Simulation summary

At the r²SCAN level, CsTi3O(PO4)(P2O7)2 (Cm) shows an elastic stiffness C46 of 5.3 GPa.
At the r²SCAN level, Zr2Pt2In (P4/mbm, No. 127) shows an elastic stiffness C11 of 225 GPa, an elastic stiffness C12 of 136 GPa, an elastic stiffness C13 of 122 GPa, an elastic stiffness C33 of 231 GPa, an elastic stiffness C44 of 70.1 GPa and an elastic stiffness C66 of 72.0 GPa.
At the r²SCAN level, MgZnO2 (R-3m, No. 166) shows an elastic stiffness C11 of 329 GPa, an elastic stiffness C12 of 112 GPa, an elastic stiffness C13 of 97.4 GPa, an elastic stiffness C33 of 341 GPa, an elastic stiffness C44 of 75.6 GPa and an elastic stiffness C14 of -27.7 GPa.
At the r²SCAN+rVV10 level, Y5SnTe5 (C2/m, No. 12) shows an elastic stiffness C11 of 99.5 GPa, an elastic stiffness C12 of 14.2 GPa, an elastic stiffness C13 of 31.5 GPa, an elastic stiffness C22 of 143 GPa, an elastic stiffness C23 of 15.0 GPa and an elastic stiffness C33 of 104 GPa.
At the r²SCAN level, Ni5B16 (Pmma, No. 51) shows an elastic stiffness C11 of 468 GPa, an elastic stiffness C12 of 145 GPa, an elastic stiffness C13 of 148 GPa, an elastic stiffness C22 of 453 GPa, an elastic stiffness C23 of 163 GPa and an elastic stiffness C33 of 446 GPa.
According to r²SCAN, Ba5LaIn6 (Immm, No. 71) has an elastic stiffness C11 of 55.1 GPa, an elastic stiffness C12 of 19.4 GPa, an elastic stiffness C13 of 9.6 GPa, an elastic stiffness C22 of 46.8 GPa, an elastic stiffness C23 of 21.3 GPa and an elastic stiffness C33 of 55.7 GPa.
At the r²SCAN level, Ca2Cu3O5 (Cmmm) shows an elastic stiffness C11 of 343 GPa, an elastic stiffness C12 of 172 GPa, an elastic stiffness C13 of 25.0 GPa, an elastic stiffness C22 of 340 GPa, an elastic stiffness C23 of 34.1 GPa and an elastic stiffness C33 of 158 GPa.
At the r²SCAN level, La2Ga3Al3 (P-6m2, No. 187) shows an elastic stiffness C11 of 106 GPa, an elastic stiffness C12 of 47.4 GPa, an elastic stiffness C13 of 37.9 GPa, an elastic stiffness C33 of 159 GPa and an elastic stiffness C44 of 63.4 GPa.
At the r²SCAN+U level, Li4PbMnO6 (C2, No. 5) shows an elastic stiffness C44 of 36.8 GPa, an elastic stiffness C55 of 43.1 GPa, an elastic stiffness C66 of 60.7 GPa, an elastic stiffness C15 of 13.8 GPa, an elastic stiffness C25 of -27.0 GPa and an elastic stiffness C35 of -11.0 GPa.
At the r²SCAN level, Ba2MgZn5 (P1, No. 1) shows an elastic stiffness C24 of -5.3 GPa, an elastic stiffness C25 of -1.0 GPa, an elastic stiffness C26 of -6.9 GPa, an elastic stiffness C34 of 4.2 GPa, an elastic stiffness C35 of -4.6 GPa and an elastic stiffness C36 of 0.2 GPa.
At the r²SCAN level, SrAlTaO5 (C2/c) shows an elastic stiffness C46 of 23.7 GPa.
At the r²SCAN+U+rVV10 level, Co(AsF3)2(AsF6)2 (P21/c, No. 14) shows an elastic stiffness C46 of -0.1 GPa.
According to r²SCAN+U, Ag3FeF8 (P1, No. 1) has an elastic stiffness C24 of 0.7 GPa, an elastic stiffness C25 of -1.0 GPa, an elastic stiffness C26 of -1.0 GPa, an elastic stiffness C34 of 0.4 GPa, an elastic stiffness C35 of 2.7 GPa and an elastic stiffness C36 of 1.6 GPa.
According to r²SCAN, HgWO4 (C2/c) has an elastic stiffness C46 of -10.0 GPa.
According to r²SCAN, Mo3CoB3 (Cmcm, No. 63) has an elastic stiffness C44 of 202 GPa, an elastic stiffness C55 of 236 GPa and an elastic stiffness C66 of 232 GPa.
At the r²SCAN+rVV10 level, In2S5 (Cc, No. 9) shows an elastic stiffness C44 of 16.0 GPa, an elastic stiffness C55 of 20.5 GPa, an elastic stiffness C66 of 9.7 GPa, an elastic stiffness C15 of -0.1 GPa, an elastic stiffness C25 of -0.1 GPa and an elastic stiffness C35 of -5.9 GPa.
At the r²SCAN+rVV10 level, Ca3MgTe4 (P4/mmm, No. 123) shows an elastic stiffness C11 of 77.9 GPa, an elastic stiffness C12 of 33.1 GPa, an elastic stiffness C13 of 17.6 GPa, an elastic stiffness C33 of 97.1 GPa, an elastic stiffness C44 of 22.3 GPa and an elastic stiffness C66 of 40.2 GPa.
At the r²SCAN level, Tm3Pt4 (R-3, No. 148) shows an elastic stiffness C11 of 168 GPa, an elastic stiffness C12 of 114 GPa, an elastic stiffness C13 of 103 GPa, an elastic stiffness C33 of 222 GPa, an elastic stiffness C44 of 36.6 GPa and an elastic stiffness C14 of 2.2 GPa.
At the r²SCAN+U level, TiNbO4 (P-1) shows an elastic stiffness C44 of 75.7 GPa, an elastic stiffness C55 of 69.1 GPa, an elastic stiffness C66 of 98.5 GPa, an elastic stiffness C14 of 2.9 GPa, an elastic stiffness C15 of 10.4 GPa and an elastic stiffness C16 of -2.5 GPa.
At the r²SCAN level, Tm2Os3Ga10 (P4/mbm) shows an elastic stiffness C11 of 265 GPa, an elastic stiffness C12 of 70.0 GPa, an elastic stiffness C13 of 101 GPa, an elastic stiffness C33 of 219 GPa, an elastic stiffness C44 of 104 GPa and an elastic stiffness C66 of 80.6 GPa.
At the r²SCAN+rVV10 level, beryllium telluride (BeTe) (R-3m, No. 166) shows an elastic stiffness C11 of 110 GPa, an elastic stiffness C12 of 24.5 GPa, an elastic stiffness C13 of 5.8 GPa, an elastic stiffness C33 of 28.5 GPa, an elastic stiffness C44 of 6.5 GPa and an elastic stiffness C14 of -2.7 GPa.
According to r²SCAN, Co2AuZn3 (Cmmm) has an elastic stiffness C11 of 189 GPa, an elastic stiffness C12 of 116 GPa, an elastic stiffness C13 of 132 GPa, an elastic stiffness C22 of 192 GPa, an elastic stiffness C23 of 118 GPa and an elastic stiffness C33 of 180 GPa.
According to r²SCAN, V5Cr4Rh (P4/mmm) has an elastic stiffness C11 of 283 GPa, an elastic stiffness C12 of 68.1 GPa, an elastic stiffness C13 of 68.6 GPa, an elastic stiffness C33 of 292 GPa, an elastic stiffness C44 of 45.8 GPa and an elastic stiffness C66 of 51.6 GPa.
At the r²SCAN level, Y6SnP2S3 (C2/m, No. 12) shows an elastic stiffness C44 of 79.9 GPa, an elastic stiffness C55 of 45.6 GPa, an elastic stiffness C66 of 43.6 GPa, an elastic stiffness C15 of 16.1 GPa, an elastic stiffness C25 of -7.9 GPa and an elastic stiffness C35 of -7.1 GPa.